Computed values

We ran DFT-LDA on Ni4Al2BiSb (space group Pm) and found that its cell volume (8 atoms) is 115.5 Å³.

We ran r2SCAN+rVV10 on Cl₄K₂Pt (space group #123) and found that its volume of the unit cell (Z = 1) is 195.8 Å³ and its volume per atom is 27.97 Å³.

When AlGa₃Sr₂ (space group #187) is calculated with r2SCAN+SOC, the unit cell volume is 157.4 Å³ and the number of formula units Z is 1.

We ran SevenNet-l3i5 (machine-learned potential) on TiTaNbC3 (space group Pm) and found that its unit cell volume (Z = 2) is 131.8 Å³ and its volume per atom is 10.98 Å³.